Calculated properties

With r²SCAN, we obtain for Ti4WZn3 (space group P4/mmm) a magnetic moment of 0.00 μB/formula unit.

Calculations on NaSr2PuO6 (space group P2_1/c) with r²SCAN yield a magnetic moment of 1.0 μB/formula unit.